Au(111) [Fm-3m]/Si(111) [Fd-3m] interface, lattice match 2 / r2SCAN+rVV10 / smallest cross-interface atomic separation 2.39 Å / interface dipole potential 0.270 eV
Zr4InPN2 in P-6m2, no. 187 / r²SCAN / occupation n_3p per P atom 3.8 / mean energy of the filled phosphorus 3p states measured from the Fermi level -3.60 eV / occupation n_2p per N atom 4.1 / mean energy of the filled nitrogen 2p states measured from the Fermi level -5.37 eV
TiAl(101) coating on Ta-terminated Ta2B(001) / r2SCAN+rVV10 / W_sep 4.24 J/m2 / Wad (capped at 2γ_metal) 4.09 J/m2 / wetting angle 0 ° / vertical distance across the interface 2.30 Å
La-Mg-In compound La3MgIn2 in P4/mmm, no. 123 / r²SCAN / size of the In NMR quadrupolar coupling CQ 112 MHz / highest nuclear quadrupole resonance frequency of indium 18.6 MHz
Cd3Be2Se5 in Imm2 / r²SCAN / length of lattice vector a 3.986 Å / unit-cell edge length b 20.10 Å / c-axis lattice parameter 5.890 Å / theoretical density 5.278 g/cm³ / ⟨dNN⟩ 2.374 Å
zinc molybdenum oxide (ZnMo2O7) in P21, no. 4 / r²SCAN / ratio of bulk modulus to shear modulus 0.76 / longitudinal elastic wave velocity (vl) 2.18 km/s / shear sound velocity 1.51 km/s / Debye velocity 1.64 km/s / characteristic Debye temperature Θ 198 K / amorphous limit of the lattice thermal conductivity 0.48 W/mK
cesium rubidium gold antimonide (CsRbAuSb) in P21/m, no. 11, on the lattice of CsRbAgSb / PBEsol (remark: without LO-TO splitting) / highest Γ-point phonon frequency 176 1/cm
LuGaO3 in P63cm / a search for hops corrected in HSE06 (with a learned potential, which alone relaxed some or all structures) / copper interstitial migration energy along the most favorable pathway (HSE06) 0.49 eV
vanadium platinum silicide (VPt4Si5) in P3m1, no. 156, +2.4% biaxial strain in the (0001) plane / PET-OMat-S (machine-learned potential) / strain energy per atom 14.10 meV per atom / direction-averaged in-plane stress σip (positive for tension) 5.413 GPa
YCu2InO4 in P-3m1 / r2SCAN+SOC (remark: The undoped crystal's own electrons and holes change the coefficient by 10 μV/K or more up to 10¹⁸ per cm³ at 600 K and up to 10¹⁹ at 900 K, and the second set's often at heavier doping and lower temperature too. Those values, of which some even have their sign reversed, hang on the gap, and on giving electrons and holes the same relaxation time. r2SCAN usually makes a gap too narrow. HSE06 gives these bands a gap of 1.89 eV) / Seebeck coefficient at zero doping and 600 K with 1/τ(E) ∝ DOS(E) -722 μV K⁻¹ / Seebeck coefficient at zero doping and 900 K with 1/τ(E) ∝ DOS(E) -486 μV K⁻¹
C17H13F4NOS in P-1, no. 2 / r2SCAN+rVV10 / average QTAIM atomic volume of C 9.3 Å^3 / average QTAIM atomic volume of H 6.0 Å^3 / average QTAIM atomic volume of O 17.5 Å^3 / average QTAIM atomic volume of N 10.6 Å^3 / average QTAIM atomic volume of S 23.8 Å^3 / average QTAIM atomic volume of F 15.1 Å^3
Heusler Co2FeIn in Fm-3m, double counting: fixed, bands: r2scan, kelvin: 600 / r2SCAN+DMFT at 600 K with a fixed double counting / magnetic-ion contribution to the states at the poorer edge of the DMFT gap (0 if there is no gap or a wide band sets it) 0.00 % / mean long-time local moment on iron in dynamical mean-field theory 2.68 μB
schiavinatoite (NbBO4), (101) surface / HSE06, with the vacuum from r2SCAN+rVV10 / surface HSE06-calculated ionization energy (IE) 8.12 eV / EA (HSE06, most stable surface) 3.83 eV
PbGeO4 in I41md, no. 109 / r²SCAN / theoretical density 8.165 g/cm³ / ⟨dNN⟩ 1.914 Å / length of lattice vector a 6.681 Å / c-axis lattice parameter 6.266 Å / average distance from the Pb site to its 6 nearest neighbors 2.137 Å
AgBi3O4Br2 in Amm2, no. 38, lead substituting for bismuth (PbBi) (site 2 of 3), 1 in 9 / HSE06 / energy of substitution 1.38 eV
AgScSi2O6 in C2/c / r²SCAN / hole mass 21° off the ab-plane normal 2.8 mₑ / m*h (3° off [10−1]) 16 mₑ / hole effective mass along b 24 mₑ